Calculated properties

At the r²SCAN level, Th5SnSi2 in I4/mcm shows a volume of the unit cell of 895.7 Å³, a number of formula units Z of 4 and a volume per atom of 27.99 Å³.
According to r2SCAN+rVV10, KScBr4 in C2/c has a volume of the unit cell (24 atoms) of 780.0 Å³ and a volume per atom of 32.50 Å³.
According to r2SCAN+D4, BiGeTe3 in R-3 has a volume of the unit cell (hexagonal axes, Z = 6) of 1033 Å³.
At the HSE06+D3(BJ) level, PoTeCl2 in C2/m shows a volume of the unit cell (Z = 4) of 447.4 Å³.
According to r²SCAN, RbCoC4O4 in C2/c has a volume of the unit cell (Z = 8) of 1524 Å³ and a volume per atom of 19.05 Å³.
At the PET-OMAD-S (machine-learned potential) level, HgZnS2 in R3m shows a volume of the unit cell (hexagonal axes, 12 atoms) of 265.1 Å³.
According to r²SCAN, HfTaC2 in R-3m has a volume of the unit cell (hexagonal axes, 12 atoms) of 140.6 Å³ and a volume per atom of 11.72 Å³.
According to r²SCAN, W2Tc5Ge2 in Cmcm has a volume of the unit cell (36 atoms) of 524.9 Å³.
At the PET-OMat-S (machine-learned potential) level, ordered AlP0.5Sb0.5 in R3m shows a volume of the unit cell (hexagonal axes) of 303.3 Å³, a number of atoms in the cell of 12 and a volume per atom of 25.28 Å³.
At the MACE-MPA-0 (machine-learned potential) level, Pb3GeHg2Te6 in Cmmm shows a volume of the unit cell of 774.5 Å³ and a number of formula units Z of 2.
At the PET-OMat-S+D3(BJ) (machine-learned potential) level, TiSi4C5 in R3m shows a volume of the unit cell (hexagonal axes) of 323.8 Å³ and a number of formula units Z of 3.
According to GGA-PBE, PdO in P42/m has a volume of the unit cell (16 atoms) of 193.0 Å³.
According to r²SCAN, K2Cd3Tl in P4332 has a volume of the unit cell (24 atoms) of 725.5 Å³.
According to HISS, NiGeF6 in R-3 has a volume of the unit cell (hexagonal axes, Z = 3) of 291.6 Å³ and a volume per atom of 12.15 Å³.
According to PET-OMAD-S (machine-learned potential), anti-Ruddlesden-Popper Ca4Sb2O in I4/mmm has a volume of the unit cell of 346.8 Å³ and a number of formula units Z of 2.
At the HSE06 level, Cs2ThCl6 in Fm-3m shows a volume of the unit cell of 1336 Å³ and a number of formula units Z of 4.